Crystal; Symmetry; Functional; Remark; Magnetic moment per formula unit [μB]
Bi₂TiFeO₆; Amm2; PBE; another spin order may be lower; 4.0